Simulation summary

Crystal, Space group, Functional, Result
cubic Tl₃W₄O₁₂, "Im3̄m, No. 229", DFT (r2SCAN), modulus of rigidity (G) 125 GPa; Young modulus 318 GPa
rhombohedral BaTa₂V₂O₁₁, "R3̄m, No. 166", r2SCAN+U, modulus of rigidity (G) 44 GPa; Young modulus 114 GPa
orthorhombic ordered BaGa₁.₅Al₀.₅, "Fmmm, No. 69", DFT (r2SCAN), modulus of rigidity (G) 28.1 GPa; Young modulus 68.5 GPa; transverse contraction ratio 0.22; density 4.80 g/cm3; inverse volume compressibility 40.2 GPa; universal elastic anisotropy index 0.08
HfNi9Al2, P4/mmm, DFT (r2SCAN), modulus of rigidity (G) 98.8 GPa; Young modulus 255 GPa; transverse contraction ratio 0.29; density 9.15 g/cm3; inverse volume compressibility 201 GPa; universal elastic anisotropy index 0.82
tetragonal Sc₃Mg₂Ag, "P4/mmm, No. 123", DFT (r2SCAN), modulus of rigidity (G) 32.1 GPa; Young modulus 81.8 GPa; transverse contraction ratio 0.27; density 3.65 g/cm3; inverse volume compressibility 59.5 GPa; universal elastic anisotropy index 2.3
monoclinic Na₃Zn₂SbO₆, "C2/m, No. 12", DFT (r2SCAN), modulus of rigidity (G) 63 GPa; Young modulus 159 GPa
tetragonal Cr₃Ni₁₂Al, "P4/mmm, No. 123", DFT (r2SCAN), modulus of rigidity (G) 97.8 GPa; Young modulus 251 GPa; transverse contraction ratio 0.29; density 8.40 g/cm3; inverse volume compressibility 195 GPa; universal elastic anisotropy index 1.3
tetragonal CsZn₂As₂, "I4/mmm, No. 139", DFT (r2SCAN), modulus of rigidity (G) 20 GPa; Young modulus 50 GPa